r²SCAN run on Rh3Ga4 [No. 166] finished: permittivity at 633 nm (ε1) = -4.4, permittivity at 633 nm (ε2) = 20
r²SCAN run on TaTi2O6 [No. 162], P-31m atomic arrangement with 67% mixed pairs finished: magnetic moment = 0.1 μB per atom
r²SCAN run on ScNbCo2Sb2 [No. 31] finished: highest polar longitudinal frequency = 313 cm-1
r²SCAN run on RhAsS [Pca21] finished: electronic permittivity = 16.3, ionic permittivity = 3.29, refractive index = 4.04, birefringence = 0.046, reflectance below the gap = 0.364, electronic polarisability = 9.78 Å³ per formula unit
HSE run on NdBi2O4I [P4/mmm], I on O's site (remark: 4f levels left out) finished: transition level above valence band (+1/0) = 2.04 eV, transition level below conduction band (+1/0) = 0.00 eV
r²SCAN run on Mg2Au8Zn [Immm] finished: mean Bader basin volume (Mg) = 5.5 Å³, mean Bader basin volume (Au) = 21.4 Å³, mean Bader basin volume (Zn) = 10.9 Å³
GGA-PBEsol run on Mg3CuN [Pm-3m] finished: formation energy = -0.3 eV per atom
r2SCAN with HSE06 band edges run on YCuTeS [P21/c], S vacancy, in the growth that favours it most (remark: further charges may be stable) finished: formation energy with Fermi level at valence band top (charge +2) = 1.26 eV, formation energy with Fermi level at valence band top (charge +1) = 1.87 eV, formation energy with Fermi level at valence band top (charge 0) = 2.35 eV